- Bi2O3(010) on Cs2S3(010), coincidence cell 2: r2SCAN+rVV10 with HSE06 band edges hole barrier from Bi2O3 into Cs2S3 -1.16 eV, electron barrier from Cs2S3 into Bi2O3 -0.516 eV
- Cd2GaAl in C2/m: r2SCAN lowest optical phonon frequency at Γ (imaginary shown as negative) 33.50 1/cm
- Ti3NbC4 in Cmmm: r2SCAN volume 10.4 Å³/atom
- Cs2Rb3KI6 in C2/m: r2SCAN+rVV10 rms vibrational amplitude of K in the a direction at 298 K 0.201 Å, square root of the b-axis mean-square displacement of K at 298 K 0.207 Å, u_rms of K along c at 298 K 0.209 Å, rms vibrational amplitude of I in the a direction at 298 K 0.197 Å, square root of the b-axis mean-square displacement of I at 298 K 0.197 Å, u_rms of I along c at 298 K 0.196 Å
- CsNpNbO6 in Imma: r2SCAN computed minimum direct band gap 1.83 eV, computed Eg (with SOC) 1.57 eV
- La2Co2Ga in R-3m: MACE-MPA-0 (machine-learned potential) formation energy from the elements -0.26 eV per atom
- (NH4)3Al2(PO4)3 in C2/c: r2SCAN shifted to the HSE06 gap long-wavelength refractive index 1.57, electronic dielectric constant 2.45, real part of the complex refractive index at 589 nm 1.58, birefringence Δn at long wavelengths 0.023, optical anisotropy Δn (589 nm) 0.024, reciprocal dispersive power 86
- VPd2Pt9 in P4/mmm: r2SCAN ρλ product along the least favorable axis 11.1 ×10⁻¹⁶ Ω m², spin polarization of the current 3 %